{"compound": "Pb2PdRh3Y2", "space_group": "P-4m2, tetragonal", "method": "DFT (r2SCAN)", "volume of the unit cell [Å³]": 152.6, "number of formula units Z": 1}
{"compound": "Mg7CdS6Se2", "space_group": "P3m1, trigonal", "method": "r2SCANh", "volume of the unit cell [Å³]": 379.3, "number of formula units Z": 1}